DFT results

| compound | space group | case | functional | result | experiment |
|---|---|---|---|---|---|
| acanthite silver sulfide | - | - | DFT-LDA | D_calc 7.75 g/cm^3; decomposition energy ΔE_d (compound minus competing phases) 31 meV atom⁻¹ | density 7.26 g/cm³ (α, monoclinic, X-ray) |
| SrZrO3 | R-3 | - | DFT (PBEsol) | lowest zone-centre optic mode frequency (negative when imaginary) 131.8 1/cm; mean κ_lat (T = 300 K) 6.760 W/m·K; 300 K lattice thermal conductivity (LTC) transverse to the c axis 7.235 W/m·K; lattice thermal conductivity (κ_xx + κ_yy + κ_zz)/3 at 300 K with one isotope per element 6.788 W/m·K | SrZrO3 (Pnma): thermal conductivity 0.0226 W/(cm K) (ceramic, 298.2 K, 88% dense) |
| SrB2Se6 | Cmc21 | - | r2SCAN meta-GGA | hole Fröhlich mass 2.2 m_e; Fröhlich-model mass m* of conduction electrons 0.97 m_e | - |
| La2SnS5 | Pbam | - | r2SCAN shifted to the HSE06 gap | RI (long-wavelength limit) 3.00; high-frequency relative permittivity 8.99; real refractive index (589 nm) 3.03; long-wavelength birefringence 0.135; double refraction for 589 nm light 0.080; optical absorption edge at 1 μm⁻¹ (direct transitions only) 0.77 eV | - |
| BaY(BO3)2 | R-3 | - | r2SCAN meta-GGA | Curie point 60 K | - |
| Tl2CeF6 | Immm | - | r2SCAN meta-GGA | V_zz at the Tl nucleus -3.70 ×10²¹ V/m²; η of the EFG at Tl 0.48; V_zz at the Ce nucleus 11.3 ×10²¹ V/m²; η of the EFG at Ce 0.98 | - |
| Mg2Cd3SSe4 | R3m | (11-20) surface, 4.2 Å film | DFT-LDA | specific surface energy 0.50 J m-2 | - |
| rubidium aluminum sulfate | P-3m1 | hole carriers | HSE06 + spin-orbit coupling | Seebeck coefficient at 600 K and a carrier concentration of 1e+18 cm⁻³ 841 μV K⁻¹; Seebeck coefficient at 600 K and a carrier concentration of 1e+19 cm⁻³ 643 μV K⁻¹; Seebeck coefficient at 600 K and a carrier concentration of 1e+20 cm⁻³ 444 μV K⁻¹; Seebeck coefficient at 600 K and a carrier concentration of 1e+21 cm⁻³ 245 μV K⁻¹ | - |
| palladium iodate | Pbca | fluorine substitutional on oxygen, 8c lattice site at (0.24, 0.72, 0.29) in reduced coordinates | r2SCAN+rVV10 with HSE06 band edges | zero-phonon energy for electron capture at a centre of charge +1 1.57 eV | - |
| SrZn2GeSi | I4mm | - | r2SCAN meta-GGA | avg. Im ε_inter for λ from 800 to 2500 nm 10 | - |
| (130) C49 zirconium disilicide surface | - | - | DFT (PBEsol) | work function Φ 4.20 eV | ZrSi2 (Cmcm): work function 3.95 eV |
| SnSi5CGe5 | Cm | neutral Ge-on-Si antisite (site 5 of 5), 36-atom cell | HISS | DOS within ~0.4 eV of E_F 0.045 states/eV per atom | - |